DFT results

## UO₂(OH) (Cm)
r²SCAN+rVV10 results
conventional cell volume (10 atoms): 114.1 Å³
volume per atom: 11.41 Å³

## Mg₂ZrIn₅ (C222)
DFT (PBEsol) results
cell volume: 365.4 Å³
number of formula units Z: 2

## Ag₃ZrTe₄ (P-43m)
r²SCAN+rVV10 results
cell volume V (Z = 1): 253.3 Å³

## C₁₈H₁₂N₂S₂ (P-1)
HSE06+D3(BJ) results
volume of the unit cell (34 atoms): 355.8 Å³

## InN (F-43m)
DFT-LDA results
cell volume: 119.9 Å³
number of formula units Z: 4
volume per atom: 14.98 Å³

## Zr₂Ge (P4/nmm)
vdW-DF2 results
volume of the conventional unit cell (Z = 2): 129.8 Å³
volume per atom: 21.64 Å³

## Al₂Ge₂O₅ (P-3m1)
rev-vdW-DF2 results
unit cell volume: 100.5 Å³
number of atoms in the cell: 9

## strontium orthostannate (Cmce)
r2SCAN meta-GGA results
volume of the unit cell: 416.2 Å³
number of atoms in the cell: 28

## K₂BaCdBiSb (I2₁2₁2₁)
HSE06 hybrid DFT results
unit cell volume (Z = 4): 978.3 Å³

## SnGeSi₄ (P3m1)
MACE-MPA-0 (machine-learned potential) results
cell volume (Z = 1): 139.4 Å³

## MgYCuGa (F-43m)
DFT (PBEsol) results
volume of the unit cell (16 atoms): 296.9 Å³
volume per atom: 18.55 Å³

## MgCd₅Te₆ (C222)
MACE-MPA-0 (machine-learned potential) results
unit cell volume (24 atoms): 875.4 Å³

## ruthenium aluminide (P4mm)
DFT (PBEsol) results
unit cell volume (8 atoms): 107.2 Å³
volume per atom: 13.40 Å³

## Cr₂HF (P-4m2)
DFT (PBEsol) results
remark: not the ground state
volume of the conventional unit cell: 41.19 Å³
number of formula units Z: 1

## CuOCl (Pna2₁)
DFT-LDA results
unit cell volume: 766.3 Å³
number of formula units Z: 16
volume per atom: 15.96 Å³

## Lu₈Si₈O₂₇ (P1)
r2SCAN meta-GGA results
cell volume (43 atoms): 550.4 Å³